Simulation summary

tetragonal Y2RuPd3Si4 [P-4m2, #115] was studied in r2SCAN, where its energy above hull equals 5 meV/atom, its cohesive energy equals 5.52 eV/atom, its states at Fermi level equals 0.37 per eV per atom, its unenhanced Sommerfeld coefficient equals 8.8 mJ/(mol K²) and its density equals 7.06 g/cm³.
Within r2SCAN, monoclinic MgAg6Ga5 [C2/m, #12] is found to have an energy above hull of 55 meV/atom, a cohesive energy of 2.75 eV/atom, a states at Fermi level of 0.33 per eV per atom, an unenhanced Sommerfeld coefficient of 9.2 mJ/(mol K²) and a density of 8.25 g/cm³.
a (11-20)-oriented hexagonal CoNiCu2 surface [P-6m2, #187] (4.9 Å thick) was studied in PBEsol+DMFT, where its electronic heat capacity coefficient γ equals 60.12 mJ/(mol K²).
Within r2SCAN, Y2Sc3S4 [P-3m1] is found to have an energy above hull of 33 meV/atom, a cohesive energy of 5.49 eV/atom, a states at Fermi level of 0.65 per eV per atom, an unenhanced Sommerfeld coefficient of 13.86 mJ/(mol K²) and a density of 3.99 g/cm³.
Within PBEsol+DMFT, hexagonal CoMg8 [P-62m, #189] is found to have an electronic heat capacity coefficient γ of 11.133 mJ/(mol K²).
monoclinic Li2CrZrS4 [P2/m, #10] was studied in r2SCAN, where its energy above hull equals 39 meV/atom, its cohesive energy equals 4.52 eV/atom, its states at Fermi level equals 0.37 per eV per atom, its unenhanced Sommerfeld coefficient equals 7.04 mJ/(mol K²) and its density equals 3.43 g/cm³.
Ti4Nb2Al3C3 [C2/c] was studied in r2SCAN, where its energy above hull equals 8 meV/atom, its cohesive energy equals 6.18 eV/atom, its states at Fermi level equals 0.38 per eV per atom, its unenhanced Sommerfeld coefficient equals 10.9 mJ/(mol K²) and its density equals 4.87 g/cm³.
Within r2SCAN, hexagonal ErRhSn [P-62m, #189] (remark: 4f levels left out) is found to have an energy above hull of 0.0 meV/atom, a states at Fermi level of 0.53 per eV per atom, an unenhanced Sommerfeld coefficient of 3.75 mJ/(mol K²), a density of 10.55 g/cm³ and a formation energy with spin-orbit coupling of -0.973 eV/atom.
Within PBEsol+DMFT, tetragonal PtRhCuAl [P4_2/mmc, #131] is found to have an electronic heat capacity coefficient γ of 3.952 mJ/(mol K²).
tetragonal Ir5Sn6Bi [I4mm, #107] was studied in r2SCAN, where its energy above hull equals 32 meV/atom, its cohesive energy equals 5.00 eV/atom, its states at Fermi level equals 0.14 per eV per atom, its unenhanced Sommerfeld coefficient equals 4.0 mJ/(mol K²), its density equals 12.82 g/cm³ and its formation energy with spin-orbit coupling equals -0.181 eV/atom.
tetragonal Zr3Te [I-4, #82] was studied in r2SCAN, where its isochoric heat capacity (50 K) equals 32.4 J/(mol K), its isochoric heat capacity (100 K) equals 70.0 J/(mol K), its isochoric heat capacity (200 K) equals 90.8 J/(mol K), its isochoric heat capacity (298 K) equals 95.6 J/(mol K), its isochoric heat capacity (600 K) equals 98.8 J/(mol K) and its isochoric heat capacity (1000 K) equals 99.2 J/(mol K).
Within PET-OMAD-S (machine-learned potential), tetragonal MoWNi8 [P4/m, #83] is found to have a mean linear thermal expansion coefficient at 300 K of 9.449 10⁻⁶/K, a mean Grüneisen parameter at 300 K of 1.956, a heat capacity at constant pressure at 300 K of 234.6 J/(mol K) and an entropy at 298.15 K of 283.8 J/(mol K).
hexagonal Ca3Mg2Pd3 [P6_3/mcm, #193] was studied in r2SCAN, where its energy above hull equals 54 meV/atom, its cohesive energy equals 3.33 eV/atom, its states at Fermi level equals 0.40 per eV per atom, its unenhanced Sommerfeld coefficient equals 7.60 mJ/(mol K²) and its density equals 4.53 g/cm³.
Within r2SCAN, tetragonal Zr12CuAl3 [P4/mmm, #123] is found to have an energy above hull of 39 meV/atom, a cohesive energy of 5.40 eV/atom, a states at Fermi level of 0.92 per eV per atom, an unenhanced Sommerfeld coefficient of 34.7 mJ/(mol K²) and a density of 6.21 g/cm³.
moganite (silicon dioxide) (SiO2) [C2/c, #15] was studied in r2SCAN, where its isochoric heat capacity (50 K) equals 5.7 J/(mol K), its isochoric heat capacity (100 K) equals 15.6 J/(mol K), its isochoric heat capacity (200 K) equals 32.4 J/(mol K), its isochoric heat capacity (298 K) equals 43.8 J/(mol K), its isochoric heat capacity (600 K) equals 62.1 J/(mol K) and its isochoric heat capacity (1000 K) equals 69.6 J/(mol K). When SiO2 (quartz α) is measured, the heat capacity is 44.43 J/(mol K).
rhombohedral Ag6(AsF6)F6 [R-3, #148] was studied in r2SCAN, where its vibrational entropy (50 K) equals 137 J/(mol K), its vibrational entropy (100 K) equals 287 J/(mol K), its vibrational entropy (200 K) equals 513 J/(mol K), its vibrational entropy (298 K) equals 673 J/(mol K), its vibrational entropy (600 K) equals 980 J/(mol K) and its vibrational entropy (1000 K) equals 1218 J/(mol K).
Ba2Ag2Zn [C2/m] was studied in r2SCAN, where its energy above hull equals 18 meV/atom, its cohesive energy equals 2.51 eV/atom, its states at Fermi level equals 0.62 per eV per atom, its unenhanced Sommerfeld coefficient equals 7.25 mJ/(mol K²) and its density equals 5.77 g/cm³.
Within r2SCAN, Hf4Nb2Ga3C3 [C2/c] is found to have an energy above hull of 13 meV/atom, a cohesive energy of 6.59 eV/atom, a states at Fermi level of 0.34 per eV per atom, an unenhanced Sommerfeld coefficient of 9.6 mJ/(mol K²), a density of 10.21 g/cm³ and a formation energy with spin-orbit coupling of -0.788 eV/atom.
orthorhombic Ba4La4Cu4O9(BO3)3 [Pmm2, #25] was studied in r²SCAN+U, where its energy above hull equals 79 meV/atom, its states at Fermi level equals 0.06 per eV per atom, its unenhanced Sommerfeld coefficient equals 5.0 mJ/(mol K²) and its density equals 5.87 g/cm³.
Within PBEsol+DMFT, tetragonal Pt2CoRu5Al8 [I4/mmm, #139] is found to have an electronic heat capacity coefficient γ of 18.53 mJ/(mol K²).
Within a learned potential, harmonic, on a structure that the potential relaxed and DFT didn't, monoclinic CrTiSbO6 [P2/c, #13] is found to have a ratio of the lowest phonon gap's upper edge to its lower (1 if there is no gap) by a learned potential of 1, a zero-point energy by a learned potential of 79.3 meV per atom and a vibrational entropy at 298 K by a learned potential of 128.7 J/(mol K).
tetragonal Zr5SnGe2 [I4/mcm, #140] was studied in r2SCAN, where its energy above hull equals 27 meV/atom, its cohesive energy equals 5.70 eV/atom, its states at Fermi level equals 0.88 per eV per atom, its unenhanced Sommerfeld coefficient equals 16.56 mJ/(mol K²), its density equals 7.20 g/cm³ and its formation energy with spin-orbit coupling equals -0.769 eV/atom.
Within Eliashberg theory (on r²SCAN's linear response, with PBEsol's spin-orbit correction), rock-salt tantalum monocarbide is found to have a Sommerfeld coefficient γ in r2SCAN, with any correction for spin-orbit coupling of 2.80 mJ/(mol K²), a superconducting temperature by anisotropic Eliashberg theory in r2SCAN, with any correction for spin-orbit coupling of 12.1 K, an electron-phonon coupling λ of 0.98, a superconducting temperature by isotropic Eliashberg theory in r2SCAN, with any correction for spin-orbit coupling of 11.9 K, a spread of the superconducting gap over the Fermi surface in r2SCAN, with any correction for spin-orbit coupling of 25 % and a London penetration depth without defects in r2SCAN, with any correction for spin-orbit coupling of 33 nm. In the lab, TaC (Fm-3m) shows a Sommerfeld coefficient of 3.2 mJ/(mol K²) (B1, low-temperature specific heat) and an electron–phonon coupling constant of 0.62.
A (001) film of Pd4Ni (about 9 Å thick ({100} on the underlying cubic axes), with Au for the outermost Pd) was studied in PBEsol+DMFT, where its electronic heat capacity coefficient γ equals 22.995 mJ/(mol K²).
Ti4C2PS [P-6m2] was studied in r2SCAN, where its energy above hull equals 11 meV/atom, its cohesive energy equals 6.31 eV/atom, its states at Fermi level equals 0.40 per eV per atom, its unenhanced Sommerfeld coefficient equals 7.52 mJ/(mol K²) and its density equals 4.62 g/cm³.
Within PET-OMAD, anharmonic (SCPH), at 300 K, on a structure that the potential relaxed and DFT didn't, Ba2HfTiO6 [Fm-3m] (temperature: 300) is found to have a volume at 300 K by SCPH in a learned potential of 13.54 Å³ per atom and a vibrational entropy at 300 K by SCPH in a learned potential of 236 J/(mol K).
melt-quenched amorphous Al2O3–GeO2 (66.7 mol% Al2O3, 33.3 mol% GeO2) was studied in r²SCAN+rVV10 (remark: a learned potential made the glass), where its vibrational entropy at 300 K equals 1.67 k_B per atom and its zero-point energy equals 88.6 meV/atom.
Within r2SCAN, Sc2PtB6 [Pbam] is found to have an energy above hull of 14 meV/atom, a cohesive energy of 6.32 eV/atom, a states at Fermi level of 0.26 per eV per atom, an unenhanced Sommerfeld coefficient of 5.58 mJ/(mol K²), a density of 6.61 g/cm³ and a formation energy with spin-orbit coupling of -0.670 eV/atom.
Within r2SCAN, FeNi4Pt3 [C2/m] is found to have an energy above hull of 80 meV/atom, a cohesive energy of 5.16 eV/atom, a states at Fermi level of 0.71 per eV per atom, an unenhanced Sommerfeld coefficient of 13.36 mJ/(mol K²), a density of 14.13 g/cm³ and a formation energy with spin-orbit coupling of -0.112 eV/atom.
Ni3Pb2S2 [R-3m] was studied in r2SCAN, where its energy above hull equals 4 meV/atom, its cohesive energy equals 4.02 eV/atom, its states at Fermi level equals 0.46 per eV per atom, its unenhanced Sommerfeld coefficient equals 7.56 mJ/(mol K²), its density equals 8.73 g/cm³ and its formation energy with spin-orbit coupling equals -0.346 eV/atom. When it is measured, the density is 8.72 g/cm³ (shandite).
Within r2SCAN, rhombohedral Pd4InAl3 [R-3m, #166] is found to have an energy above hull of 56 meV/atom, a cohesive energy of 4.48 eV/atom, a states at Fermi level of 0.32 per eV per atom, an unenhanced Sommerfeld coefficient of 5.92 mJ/(mol K²) and a density of 8.55 g/cm³.
Within r2SCAN, orthorhombic Ca3Mg9Pd2 [Immm, #71] is found to have an energy above hull of 107 meV/atom, a cohesive energy of 2.34 eV/atom, a states at Fermi level of 0.51 per eV per atom, an unenhanced Sommerfeld coefficient of 16.9 mJ/(mol K²) and a density of 2.71 g/cm³.